First-principles data

r2SCAN+rVV10 gives Cu2Se (C2/m) a copper 3d density of states at the Fermi energy per eV per copper atom of 0.066 and a selenium 4p density of states at the Fermi energy per eV per selenium atom of 0.22. r2SCAN predicts that the (Li_Al–Si_Al) defect complex in 2H-aluminium nitride has a relative energy of the most stable configuration found at 4.37 Å separation (q = -1, closest pair set to zero) of 0.40 eV. r2SCAN gives Au2Pd4La3 (C2/m) an unscreened plasma energy of the conduction electrons of 3.47 eV, a minimum principal-axis bare plasma energy ħω_p,min of 2.91 eV, a lowest plasmon frequency of 10.30 eV, a solar absorptance of an opaque sample of 48 %, a T_vis of a 10 nm film of 29 % and a width of the hyperbolic region of 0.00 eV. r2SCAN+rVV10 with HSE06 band edges gives the V_Sr defect in Ca2SrP2 (P-3m1) (defect formation energy minimized over growth conditions) (remark: further charges may be stable) a defect formation enthalpy with the Fermi energy at midgap of 2.12 eV. r2SCAN shifted to the HSE06 gap gives NpLa3O6Cl3 (P63/m) a lowest photon energy with direct absorption coefficient α_dir ≥ 1 μm⁻¹ of 3.19 eV, a computed optical absorption onset relative to Eg of 0.05 eV, a lowest photon energy with direct absorption coefficient α_dir ≥ 10 μm⁻¹ of 4.65 eV, an α_dir(589 nm) of 0.00 per μm and an ideal PCE at 0.5 μm absorber thickness (direct transitions only) of 1.6 %. HSE06 predicts that C15H11IO4 (P-1) has a computed min. direct gap of 3.70 eV, a computed fundamental gap including spin–orbit effects of 3.59 eV and a computed SOC-corrected minimum direct gap of 3.62 eV. r2SCAN+U predicts that NaMnF4 (P21/c) (at 300 K) has a κL of 2.5 W/m-K, an isotope-pure lattice thermal conductivity (LTC) of 2.5 W/m-K, a κph with boundary scattering for 100 nm grains of 2.2 W/m-K, a lattice contribution to the thermal diffusivity of 0.94 mm²/s, an isochoric volumetric heat capacity of 2.72 MJ/(m³ K) and a mode-heat-capacity-weighted average anharmonic linewidth as a percentage of frequency of 4.1. Boltzmann equation in r2SCAN+rVV10 gives wurtz-stannite SnCdLi2S4 a fraction of the phonon thermal conductivity carried by interband tunneling at room temperature (r2SCAN BTE) of 2.05 %, a r2SCAN+rVV10 anisotropy ratio (max/min) of the lattice thermal conductivity at room temperature of 2.38, a minimum over directions of the lattice thermal conductivity (LTC) at room temperature using r²SCAN with a dispersion correction of 3.13 W/m-K, an average frequency-normalised phonon broadening at room temperature from r2SCAN including dispersion interactions of 1.3 % and an orientation-averaged phonon thermal conductivity at room temperature from r²SCAN Boltzmann transport calculations of 5.31 W/m-K. r2SCAN+rVV10 gives the (331) PtHoSb surface (F-43m) (remark: may be polar) an E_surf of 1.6 J/m^2. r2SCAN + SOC predicts that electrons in magnesium dinitrate (Mg(NO3)2) (Pa-3) (remark: The electrons are so heavy that they may hop rather than move in bands, which the calculation assumes) has a Seebeck coefficient at room temperature and a carrier concentration of 1e+18 cm⁻³ of -853 μV K⁻¹, a Seebeck coefficient at room temperature and a carrier concentration of 1e+19 cm⁻³ of -654 μV K⁻¹, a Seebeck coefficient at room temperature and a carrier concentration of 1e+20 cm⁻³ of -456 μV K⁻¹ and a Seebeck coefficient at room temperature and a carrier concentration of 1e+21 cm⁻³ of -254 μV K⁻¹. MACE-MPA-0 (machine-learned potential) gives NbCoO3 (R-3) a volume of 12 Å³ per atom. PBEsol predicts that the (010) TiScLa2O6 surface (P21/c) (film thickness 8.5 Å) has an E_surf of 1.1 J/m^2. r2SCAN gives Ni2EuSi2N (I4/mmm) a europium 5d density of states at the Fermi energy per eV per europium atom of 0.29, a europium 4f density of states at the Fermi energy per eV per europium atom of 0.45, a nickel 3d density of states at the Fermi energy per eV per nickel atom of 0.38, a silicon 3p density of states at the Fermi energy per eV per silicon atom of 0.22 and a nitrogen 2p density of states at the Fermi energy per eV per nitrogen atom of 0.087. HSE06 + SOC gives an In0.1875Ga0.8125P0.25Sb0.75/InAs0.875P0.125 heterostructure, (001) orientation, at the in-plane lattice constant of GaSb a CBO (InAs0.875P0.125 relative to In0.1875Ga0.8125P0.25Sb0.75) of -0.570 eV, a VBO (In0.1875Ga0.8125P0.25Sb0.75 relative to InAs0.875P0.125) of 0.496 eV, a computed bandgap of In0.1875Ga0.8125P0.25Sb0.75 of 0.419 eV and a computed bandgap of InAs0.875P0.125 of 0.344 eV. revPBE predicts that V2Ta Laves phase (Fd-3m) has a formation energy of -0.1 eV per atom. r2SCAN gives SnNiRe (P-43m) (P = 5 GPa) (remark: doubtful) an a of 5.803 angstrom, a density of 12.36 g/cm3, an average nearest-neighbour interatomic distance of 2.504 angstrom, a minimum first-shell distance around Ni of 2.486 angstrom, a longest Ni–X distance (X = first-shell neighbor) of 2.540 angstrom and a change in cell volume of -2.990 %.